DFT results

InxGa1−xP (x = 0.4375)/In0.5Ga0.5As0.375P0.625 on a (110) AlP0.875Sb0.125 substrate by HSE06+SOC -> conduction band offset Ec(In0.5Ga0.5As0.375P0.625) − Ec(In0.4375Ga0.5625P) -0.231 eV, valence band offset Ev(In0.4375Ga0.5625P) − Ev(In0.5Ga0.5As0.375P0.625) -0.340 eV, calculated energy gap of In0.4375Ga0.5625P 1.96 eV, calculated energy gap of In0.5Ga0.5As0.375P0.625 1.39 eV
AlxGa1−xP (x = 0.125)/AlxGa1−xP (x = 0.5) on a (001) Al0.5Ga0.5P substrate by HSE06+SOC -> conduction band offset Ec(Al0.5Ga0.5P) − Ec(Al0.125Ga0.875P) -0.211 eV, valence band offset Ev(Al0.125Ga0.875P) − Ev(Al0.5Ga0.5P) 0.231 eV, calculated energy gap of Al0.125Ga0.875P 2.213 eV, calculated energy gap of Al0.5Ga0.5P 2.233 eV
InxGa1−xP (x = 0.75)/In0.6875Al0.3125As0.5P0.5 on a (001) InP substrate by HSE06+SOC -> conduction band offset Ec(In0.6875Al0.3125As0.5P0.5) − Ec(In0.75Ga0.25P) 0.142 eV, valence band offset Ev(In0.75Ga0.25P) − Ev(In0.6875Al0.3125As0.5P0.5) -0.027 eV, calculated energy gap of In0.75Ga0.25P 1.337 eV, calculated energy gap of In0.6875Al0.3125As0.5P0.5 1.453 eV
InxGa1−xAs (x = 0.9375)/GaAs1−xSbx (x = 0.6875) on a (110) InP substrate by HSE06+SOC -> conduction band offset Ec(GaAs0.3125Sb0.6875) − Ec(In0.9375Ga0.0625As) 0.711 eV, valence band offset Ev(In0.9375Ga0.0625As) − Ev(GaAs0.3125Sb0.6875) -0.412 eV, calculated energy gap of In0.9375Ga0.0625As 0.394 eV, calculated energy gap of GaAs0.3125Sb0.6875 0.693 eV
Si0.59375Ge0.34375Sn0.0625/Si0.71875Ge0.21875Sn0.0625 on a (001) Si0.34375Ge0.65625 substrate by HSE06+SOC -> conduction band offset Ec(Si0.71875Ge0.21875Sn0.0625) − Ec(Si0.59375Ge0.34375Sn0.0625) -0.113 eV, valence band offset Ev(Si0.59375Ge0.34375Sn0.0625) − Ev(Si0.71875Ge0.21875Sn0.0625) 0.0601 eV, calculated energy gap of Si0.59375Ge0.34375Sn0.0625 0.898 eV, calculated energy gap of Si0.71875Ge0.21875Sn0.0625 0.846 eV
Hg0.625Zn0.375S/MgS on ZnSe(001) by HSE06+SOC -> conduction band offset Ec(MgS) − Ec(Hg0.625Zn0.375S) 1.979 eV, valence band offset Ev(Hg0.625Zn0.375S) − Ev(MgS) 1.346 eV, calculated energy gap of Hg0.625Zn0.375S 1.213 eV, calculated energy gap of MgS 4.539 eV
In0.4375Al0.5625As0.75Sb0.25/InxAl1−xAs (x = 0.4375) on a (001) InP substrate by HSE06+SOC -> conduction band offset Ec(In0.4375Al0.5625As) − Ec(In0.4375Al0.5625As0.75Sb0.25) -0.0726 eV, valence band offset Ev(In0.4375Al0.5625As0.75Sb0.25) − Ev(In0.4375Al0.5625As) 0.354 eV, calculated energy gap of In0.4375Al0.5625As0.75Sb0.25 1.25 eV, calculated energy gap of In0.4375Al0.5625As 1.53 eV
SrTiO3/Ca0.5Pb0.5Hf0.5Ge0.5O3 on a (001) SrTiO3 substrate by a dielectric-dependent hybrid+SOC (remark: this method failed a lab check: barrier for electrons) -> conduction band offset Ec(Ca0.5Pb0.5Hf0.5Ge0.5O3) − Ec(SrTiO3) 1.829 eV
CdS1−xSex (x = 0.8125)/InAs0.5625P0.1875Sb0.25 on a (110) GaSb substrate by HSE06+SOC (remark: this method failed a lab check: barrier for electrons) -> conduction band offset Ec(InAs0.5625P0.1875Sb0.25) − Ec(CdS0.1875Se0.8125) -0.116 eV
KTaO3/AgNbO3 on KTa0.75Nb0.25O3(001) by a dielectric-dependent hybrid+SOC (remark: this method failed a lab check: barrier for electrons) -> conduction band offset Ec(AgNbO3) − Ec(KTaO3) -0.678 eV
InxGa1−xP (x = 0.9375)/InxGa1−xAs (x = 0.625) on a (110) InP substrate by HSE06+SOC -> conduction band offset Ec(In0.625Ga0.375As) − Ec(In0.9375Ga0.0625P) -0.326 eV, valence band offset Ev(In0.9375Ga0.0625P) − Ev(In0.625Ga0.375As) -0.472 eV, calculated energy gap of In0.9375Ga0.0625P 1.351 eV, calculated energy gap of In0.625Ga0.375As 0.553 eV
β-Al0.75Ga1.25O3/β-Al1.5Ga0.5O3 on β-Al1.25Ga0.75O3(010) by a dielectric-dependent hybrid+SOC -> conduction band offset Ec(β-Al1.5Ga0.5O3) − Ec(β-Al0.75Ga1.25O3) 0.752 eV, calculated energy gap of β-Al0.75Ga1.25O3 6.104 eV, calculated energy gap of β-Al1.5Ga0.5O3 7.003 eV
InxAl1−xP (x = 0.4375)/ZnxMg1−xSe (x = 0.8125) on a (110) Zn0.8125Mg0.1875Se substrate by HSE06+SOC (remark: this method failed a lab check: barrier for electrons) -> conduction band offset Ec(Zn0.8125Mg0.1875Se) − Ec(In0.4375Al0.5625P) -0.097 eV
AlAs0.1875Sb0.8125/InAs on GaSb(001) by HSE06+SOC -> conduction band offset Ec(InAs) − Ec(AlAs0.1875Sb0.8125) -1.29 eV, valence band offset Ev(AlAs0.1875Sb0.8125) − Ev(InAs) 0.110 eV, calculated energy gap of AlAs0.1875Sb0.8125 1.44 eV, calculated energy gap of InAs 0.263 eV
Si/Ge on a (001) Si0.25Ge0.75 substrate by HSE06+SOC -> conduction band offset Ec(Ge) − Ec(Si) 0.728 eV, valence band offset Ev(Si) − Ev(Ge) -0.651 eV, calculated energy gap of Si 0.627 eV, calculated energy gap of Ge 0.705 eV; vs observed: the interface of Si with Ge: conduction band offset 0.23 eV (in size, 298 K, n-Ge on p-Si heterojunction, capacitance-voltage), valence band offset 0.74 eV (in size, Ge grown on Si, not strain-free)
In0.125Al0.875N/Al0.0625Ga0.9375N on ZnO(0001) by HSE06+SOC -> conduction band offset Ec(Al0.0625Ga0.9375N) − Ec(In0.125Al0.875N) -0.618 eV, calculated energy gap of In0.125Al0.875N 4.152 eV, calculated energy gap of Al0.0625Ga0.9375N 3.141 eV